1. Pb2SnF6 (space group Pcc2): r²SCAN+rVV10 unit cell volume 594.0 Å³, number of formula units Z 4
2. Lu2Co3Ga9 (space group Cmcm, orthorhombic): r2SCAN unit cell volume (Z = 4) 838.9 Å³